* Ti2O(PO4)2 (space group C2/m): HSE06 hybrid DFT calculated bandgap energy 4.28 eV
* MgGe4S2 (space group P-3m1): HSE06+D3 calculated bandgap energy 1.16 eV